Calculated properties

Within DFT (PBEsol), Mn3FeRu12 (space group Im-3m, #229) is found to have a mean density of states in a window of roughly ±0.4 eV centred on E_F of 1.050 states/eV per atom and a spin polarization near the Fermi level of 2.04 %.
The neutral point defect Ti(Zr) in ordered Zr0.5Ti0.5Zn2 (space group F-43m, #216) (24-atom cell) was studied in r²SCAN+D3(BJ), where its mean density of states in a window of roughly ±0.4 eV centred on E_F equals 0.413 states/eV per atom, its spin polarization near the Fermi level equals 2.57 %, its total spin magnetic moment of the cell equals 10.22 Bohr magnetons and its highest spin moment of any atom equals 1.391 Bohr magnetons.
Ta2Nb (space group I4/mmm, #139) was studied in DFT (PBEsol), where its mean density of states in a window of roughly ±0.4 eV centred on E_F equals 1.333 states/eV per atom.
L1₂-ordered Pt3Ag was studied in BLYP, where its mean density of states in a window of roughly ±0.4 eV centred on E_F equals 0.870 states/eV per atom.
Within DFT (PBEsol), the neutral point defect Sc(Al) in Sc3RuAl2 (space group P4/mmm, #123) (24-atom cell) is found to have a mean density of states in a window of roughly ±0.4 eV centred on E_F of 0.604 states/eV per atom.
A neutral Co vacancy (site 2 of 5) in IrCo5 (space group Cm) (36-atom cell) was studied in DFT (r2SCAN), where its mean density of states in a window of roughly ±0.4 eV centred on E_F equals 0.882 states/eV per atom, its spin polarization near the Fermi level equals -53.54 %, its total spin magnetic moment of the cell equals 56.16 Bohr magnetons and its highest spin moment of any atom equals 2.012 Bohr magnetons.
Mn2Mg5Ga (space group Pbam, #55) was studied in DFT (PBEsol), where its mean density of states in a window of roughly ±0.4 eV centred on E_F equals 0.578 states/eV per atom, its spin polarization near the Fermi level equals -37.34 % and its highest spin moment of any atom equals 3.469 Bohr magnetons.
Within r²SCAN+D3(BJ), NbPt4Se8Te2 (space group P3m1, #156) (at 0.5 GPa) is found to have a mean density of states in a window of roughly ±0.4 eV centred on E_F of 0.314 states/eV per atom.
Within r²SCAN+rVV10, substitutional vanadium on the Ti site (next to 6 Al and 8 Ti) in Ti3Al2 (space group R-3m, #166) (1 in 21) (remark: doubtful: the run may have ended in a false, metastable or unconverged electronic or spin state) is found to have a mean density of states in a window of roughly ±0.4 eV centred on E_F of 0.659 states/eV per atom, a spin polarization near the Fermi level of -5.10 %, a total spin magnetic moment of the cell of 11.38 Bohr magnetons and a highest spin moment of any atom of 0.869 Bohr magnetons.
Within rev-vdW-DF2, Ni7GaAs2 (space group I4/mmm, #139) is found to have a mean density of states in a window of roughly ±0.4 eV centred on E_F of 0.580 states/eV per atom.
Within DFT (r2SCAN), RuBr3 (space group P63/mcm) is found to have a mean density of states in a window of roughly ±0.4 eV centred on E_F of 0.701 states/eV per atom.
The point defect Se(P) in MnFe4B2P (space group Fmmm, #69) (1 in 4) was studied in DFT (PBEsol), where its mean density of states in a window of roughly ±0.4 eV centred on E_F equals 0.861 states/eV per atom, its spin polarization near the Fermi level equals -23.19 %, its total spin magnetic moment of the cell equals 31.63 Bohr magnetons and its highest spin moment of any atom equals 1.986 Bohr magnetons.